Computed values

[r2SCAN+rVV10] BiAlS2 [P3m1]: states at Fermi level with spin-orbit coupling = 0.14 per eV per atom
[r²SCAN] TaIr2Pd [P4/mmm]: states at Fermi level with spin-orbit coupling = 0.68 per eV per atom